berlinite-type GaPO$_{4}$ by r2SCAN -> unit cell volume 230.9 Å³, number of atoms in the cell 18
InGaTe3 in P61 by PET-MAD-S 1.6 (machine-learned potential) -> cell volume V (30 atoms) 1015 Å³, volume per atom 33.83 Å³
ZrBaS$_{3}$ in C2/m, monoclinic by r2SCAN -> unit-cell volume 523.3 Å³, number of atoms in the cell 20, volume per atom 26.16 Å³
Pb3Bi2S6 in Cmcm by r2SCAN+rVV10 -> unit-cell volume (Z = 4) 1133 Å³
delafossite InAgO$_{2}$ in R$\bar{3}$m, rhombohedral by rVV10 -> unit-cell volume (hexagonal axes, 12 atoms) 185.3 Å³
double perovskite TaHoSr$_{2}$O$_{6}$ by PBEsol -> unit cell volume (Z = 2) 276.0 Å³
SnSi$_{3}$O$_{8}$ in Pmmm, orthorhombic by rigid-ion Morse (force field) -> unit cell volume 110.6 Å³, number of formula units Z 1
Zr$_{3}$HfC in Pm$\bar{3}$m, cubic by PET-OMAD-S (machine-learned potential) -> volume of the conventional unit cell 94.76 Å³, number of atoms in the cell 5
GaPt$_{5}$As in P4/mmm, tetragonal by rVV10 -> volume of the conventional unit cell 117.6 Å³, number of formula units Z 1
Ba3GeO5 in P4/ncc by HSE06 -> cell volume V (36 atoms) 636.5 Å³
PbZrB$_{2}$O$_{6}$ in R32, rhombohedral by r2SCAN -> volume of the conventional unit cell (hexagonal axes) 375.6 Å³, number of atoms in the cell 30
Ruddlesden–Popper Ta$_{2}$SrLi$_{2}$O$_{7}$ in I4/mmm, tetragonal by MACE-MPA-0+D3(BJ) (machine-learned potential) -> unit-cell volume (Z = 2) 288.6 Å³